When a neutral native lithium interstitial (Li_i) in Li2SrAsH (Cmcm) (40-atom supercell, elemental reference states) is calculated with r²SCAN, the formation energy is 2.0 eV.

We ran r²SCAN+rVV10 on Ba6Sb2N (Cmce) and found that its mean Bader charge (Ba) is 1.05 e, its mean Bader charge (Sb) is -1.96 e and its mean Bader charge (N) is -1.84 e.